1. ScAlSi2O7 (No. 5): MACE-MPA-0 (machine-learned potential) cell volume V (Z = 2) 236.7 Å³
2. Ag2SnTe2S (No. 36): r2SCAN+rVV10 cell volume V (Z = 4) 711.4 Å³, volume per atom 29.64 Å³
3. ZrMoO4F2 (No. 47): DFT (PBE) cell volume V 128.9 Å³, number of formula units Z 1
4. Mn2Co5 (No. 166): DFT (PBEsol) cell volume V (hexagonal axes, Z = 3) 217.2 Å³
5. Nb2GaP (No. 166): HSE06 hybrid DFT cell volume V (hexagonal axes, Z = 3) 202.6 Å³
6. NbCr2C2 (No. 166): AM05 cell volume V (hexagonal axes, Z = 3) 155.1 Å³
7. LaFe2SiP (No. 107): HISS cell volume V (10 atoms) 154.0 Å³
8. hcp Hf (No. 194): DFT (PBE) cell volume V (2 atoms) 44.89 Å³, volume per atom 22.44 Å³
9. chalcopyrite LiGaTe2 (No. 122): r2SCAN meta-GGA cell volume V 481.0 Å³, number of atoms in the cell 16, volume per atom 30.06 Å³
10. In2SbTe (No. 123): r2SCAN meta-GGA cell volume V (Z = 1) 116.1 Å³
11. Sc6TaNbO14 (No. 5): MACE-MPA-0+D3(BJ) (machine-learned potential) cell volume V 517.3 Å³, number of formula units Z 2
12. HfFePd (No. 190): DFT (PBE) cell volume V (18 atoms) 297.4 Å³